BaAlF$_{5}$ (P2$_{1}$2$_{1}$2$_{1}$, no. 19) by r2SCAN -> Ba-projected ⟨ω$_{ph}$⟩ 101 cm⁻¹, Al-projected ⟨ω$_{ph}$⟩ 461 cm⁻¹, F-projected ⟨ω$_{ph}$⟩ 312 cm⁻¹
Li$_{5}$Sn$_{2}$ (R$\bar{3}$m, no. 166) by r2SCAN -> Li-projected ⟨ω$_{ph}$⟩ 284 cm⁻¹, Sn-projected ⟨ω$_{ph}$⟩ 91 cm⁻¹
K$_{4}$BeP$_{2}$ (R$\bar{3}$m, no. 166) by r²SCAN+rVV10 -> K-projected ⟨ω$_{ph}$⟩ 104 cm⁻¹, Be-projected ⟨ω$_{ph}$⟩ 478 cm⁻¹, P-projected ⟨ω$_{ph}$⟩ 192 cm⁻¹
VPt3 (Pm-3m) by r2SCAN -> V-projected ⟨ω$_{ph}$⟩ 203 cm⁻¹, Pt-projected ⟨ω$_{ph}$⟩ 123 cm⁻¹
TaNiP (Pnma) by r2SCAN -> Ta-projected ⟨ω$_{ph}$⟩ 136 cm⁻¹, Ni-projected ⟨ω$_{ph}$⟩ 195 cm⁻¹, P-projected ⟨ω$_{ph}$⟩ 348 cm⁻¹
LiCaVO4 (Cmcm) by r2SCAN -> Li-projected ⟨ω$_{ph}$⟩ 330 cm⁻¹, Ca-projected ⟨ω$_{ph}$⟩ 226 cm⁻¹, V-projected ⟨ω$_{ph}$⟩ 419 cm⁻¹, O-projected ⟨ω$_{ph}$⟩ 428 cm⁻¹
InSbS$_{4}$ (Imma, no. 74) by r2SCAN -> centroid of the phonon DOS 203 cm⁻¹, Debye temperature Θ$_{D}$ based on the mean phonon frequency ⟨ω⟩ 390 K, widest gap in the phonon density of states 11 cm⁻¹, zero-point energy (ZPE) 37.8 meV/atom, specific heat c$_{v}$ at 298 K 0.374 J/g·K
SrMgTe$_{2}$ (R$\bar{3}$m, no. 166) by r²SCAN+rVV10 -> Sr-projected ⟨ω$_{ph}$⟩ 110 cm⁻¹, Mg-projected ⟨ω$_{ph}$⟩ 159 cm⁻¹, Te-projected ⟨ω$_{ph}$⟩ 92 cm⁻¹
LaF$_{3}$ (P$\bar{3}$c1, no. 165) by r2SCAN -> La-projected ⟨ω$_{ph}$⟩ 140 cm⁻¹, F-projected ⟨ω$_{ph}$⟩ 261 cm⁻¹
Cs$_{3}$ZnBr$_{5}$ (I4/mcm, no. 140) by r²SCAN+rVV10 -> Cs-projected ⟨ω$_{ph}$⟩ 54 cm⁻¹, Zn-projected ⟨ω$_{ph}$⟩ 155 cm⁻¹, Br-projected ⟨ω$_{ph}$⟩ 86 cm⁻¹
rock-salt NdTe by r²SCAN+rVV10 -> Nd-projected ⟨ω$_{ph}$⟩ 84 cm⁻¹, Te-projected ⟨ω$_{ph}$⟩ 114 cm⁻¹
Ti$_{3}$Ta$_{2}$C$_{4}$ (C2/m, no. 12) by r2SCAN -> Ti-projected ⟨ω$_{ph}$⟩ 300 cm⁻¹, Ta-projected ⟨ω$_{ph}$⟩ 158 cm⁻¹, C-projected ⟨ω$_{ph}$⟩ 611 cm⁻¹
FeSeS (Pmn2$_{1}$, no. 31) by r2SCAN -> Fe-projected ⟨ω$_{ph}$⟩ 274 cm⁻¹, Se-projected ⟨ω$_{ph}$⟩ 209 cm⁻¹, S-projected ⟨ω$_{ph}$⟩ 319 cm⁻¹
Ba$_{3}$LaInSe$_{6}$ (R$\bar{3}$c, no. 167) by r²SCAN+rVV10 -> Ba-projected ⟨ω$_{ph}$⟩ 82 cm⁻¹, La-projected ⟨ω$_{ph}$⟩ 110 cm⁻¹, In-projected ⟨ω$_{ph}$⟩ 113 cm⁻¹, Se-projected ⟨ω$_{ph}$⟩ 122 cm⁻¹
Co2(SeO3)F2 (Pnma) by r²SCAN+U -> Co-projected ⟨ω$_{ph}$⟩ 208 cm⁻¹, Se-projected ⟨ω$_{ph}$⟩ 263 cm⁻¹, O-projected ⟨ω$_{ph}$⟩ 448 cm⁻¹, F-projected ⟨ω$_{ph}$⟩ 280 cm⁻¹
CrSnO$_{2}$ (P6$_{3}$/mmc, no. 194) by r²SCAN+U -> centroid of the phonon DOS 322 cm⁻¹, Debye temperature Θ$_{D}$ based on the mean phonon frequency ⟨ω⟩ 618 K, widest gap in the phonon density of states 0 cm⁻¹, zero-point energy (ZPE) 59.9 meV/atom, specific heat c$_{v}$ at 298 K 0.393 J/g·K